Compound  Symmetry  Functional  Remark  Result
Ca5Si3  I4/mcm  MACE-MPA-0 (machine-learned potential)  -  unit cell volume 862.0 Å³; number of atoms in the cell 32; volume per atom 26.94 Å³
KBeAs  P6$_{3}$/mmc, No. 194  r2SCAN+rVV10  -  unit cell volume (6 atoms) 134.0 Å³
rock-salt PbSe  Fm-3m  DFT (LDA)  -  unit cell volume 219.4 Å³; number of formula units Z 4
Cd$_{2}$BiCl  R3m, No. 160  PBE+D3(BJ)  -  unit cell volume (hexagonal axes) 417.1 Å³; number of formula units Z 3; volume per atom 34.76 Å³
NiCuIn  P3m1, No. 156  SevenNet-l3i5 (machine-learned potential)  -  unit cell volume (12 atoms) 176.3 Å³
InAl$_{5}$As$_{3}$Bi$_{3}$  P3m1, No. 156  vdW-DF-cx  -  unit cell volume (12 atoms) 340.1 Å³
ordered SnS$_{0.5}$Se$_{0.5}$  Pmn2$_{1}$, No. 31  rVV10  -  unit cell volume 219.6 Å³; number of atoms in the cell 8
Ca$_{3}$Au$_{9}$Sn$_{2}$  C2/m, No. 12  PET-MAD-S 1.6 (machine-learned potential)  doubtful: it relaxed to a cell whose proportions differ from the given one's by over 8%  unit cell volume (28 atoms) 612.2 Å³; volume per atom 21.87 Å³
Sb$_{3}$Te$_{4}$  P6$_{3}$/m, No. 176  DFT-PBE  -  unit cell volume (Z = 2) 481.3 Å³
AuAlSe$_{2}$  Pccm, No. 49  HSE06+D3  -  unit cell volume (Z = 2) 209.2 Å³; volume per atom 26.15 Å³
HfZr2Ni4Ge2Si2  Immm  DFT-PBEsol  -  unit cell volume (Z = 2) 312.7 Å³
Cs3AgAl4O8  P-1  DFT-PBEsol  -  unit cell volume (Z = 2) 596.2 Å³
FeZn  Pm$\bar{3}$m, No. 221  optB86b-vdW  -  unit cell volume 24.35 Å³; number of formula units Z 1; volume per atom 12.17 Å³
TiMo$_{5}$  P$\bar{1}$, No. 2  DFT-r2SCAN  -  unit cell volume (6 atoms) 93.61 Å³; volume per atom 15.60 Å³
Na$_{2}$Mg$_{2}$TeO$_{6}$  C222$_{1}$, No. 20  DFT-r2SCAN  -  unit cell volume (44 atoms) 528.4 Å³
Cs$_{3}$Li$_{2}$In$_{3}$Br$_{12}$  P$\bar{4}$m2, No. 115  DFT-r2SCAN  -  unit cell volume (20 atoms) 642.8 Å³; volume per atom 32.14 Å³
calcium pyrovanadate  P$\bar{1}$, No. 2  DFT-r2SCAN  -  unit cell volume (22 atoms) 289.1 Å³; volume per atom 13.14 Å³
HfTaC$_{2}$  R$\bar{3}$m, No. 166  DFT-r2SCAN  -  unit cell volume (hexagonal axes) 140.6 Å³; number of atoms in the cell 12
Zr$_{3}$SeS$_{5}$  R3, No. 146  DFT (LDA)  -  unit cell volume (hexagonal axes) 579.2 Å³; number of formula units Z 3
Mg$_{2}$Be$_{3}$(PO$_{4}$)$_{3}$(OH)·6H$_{2}$O  P6$_{3}$, No. 173  DFT-r2SCAN  -  unit cell volume 689.6 Å³; number of formula units Z 2; volume per atom 8.620 Å³
Na$_{6}$NiI$_{8}$  Fm$\bar{3}$m, No. 225  r2SCAN+U+rVV10  -  unit cell volume (Z = 4) 2014 Å³
Ta2GeSi3  P4/nmm  DFT-PBEsol  -  unit cell volume 177.1 Å³; number of formula units Z 2; volume per atom 14.75 Å³
Zr$_{5}$TaSi$_{4}$  P4/m, No. 83  PET-OMAD-S (machine-learned potential)  -  unit cell volume 177.3 Å³; number of formula units Z 1
CuIn2AsTe2  I-4m2  r2SCAN+rVV10  -  unit cell volume 351.1 Å³; number of atoms in the cell 12
Ga$_{3}$As$_{2}$Sb  P3m1, No. 156  DFT-r2SCAN  -  unit cell volume (Z = 1) 148.6 Å³; volume per atom 24.76 Å³
InBP2  P3m1  DFT-PBEsol  -  unit cell volume 70.92 Å³; number of atoms in the cell 4; volume per atom 17.73 Å³
ScNb$_{3}$C$_{2}$P$_{2}$  P3m1, No. 156  HISS  -  unit cell volume (8 atoms) 109.1 Å³; volume per atom 13.64 Å³
La$_{5}$Pb$_{3}$  P6$_{3}$/mcm, No. 193  MACE-MPA-0 (machine-learned potential)  -  unit cell volume 558.0 Å³; number of atoms in the cell 16
B2 ScIr  -  DFT-r2SCAN  -  unit cell volume (Z = 1) 33.12 Å³
TaWTi$_{2}$  Fm$\bar{3}$m, No. 225  PET-MAD-S 1.6 (machine-learned potential)  -  unit cell volume (16 atoms) 266.9 Å³; volume per atom 16.68 Å³
MoPt2-type VPt$_{2}$  -  DFT-HSE06  -  unit cell volume 85.37 Å³; number of formula units Z 2; volume per atom 14.23 Å³
alpha-quartz silicon dioxide  P3$_{2}$21, No. 154  DFT (LDA)  -  unit cell volume (Z = 3) 110.2 Å³; volume per atom 12.24 Å³